Simulation summary

MS-PBEl predicts that the (101) surface of NbPd2Al3 (space group P4/mmm) (8.5 Å film) has a density of states N(E) averaged over approximately E$_F$ ± 0.2 eV of 0.507 states/eV per atom.
HSE06 + SOC gives mobile electrons in SiTe (silicon monotelluride) (space group Cm) a (PF/τ)_max (300 K, abs(S) ≥ 100 μV/K) of 15 ×10¹⁰ W/(m K² s).
r2SCAN gives Fe$_3$VSe$_4$ (space group P$\bar{4}$) a Bader partial charge averaged over Fe sites of 0.75 e, a Bader partial charge averaged over V sites of 1.17 e and a Bader partial charge averaged over Se sites of -0.85 e.
r2SCAN predicts that Cr$_4$Ni$_{15}$Zn (space group P4/mmm) has an ω$_p$ of 2.95 eV, a root-mean-square Fermi velocity of 1.90 ×10⁵ m/s, a ρ$_{0λ}$ product of 13.9 ×10⁻¹⁶ Ω m², a minimum plasma energy ħω_p of 2.17 eV, a ħω_p (max) of 3.27 eV and a best-axis ρλ of 11.2 ×10⁻¹⁶ Ω m².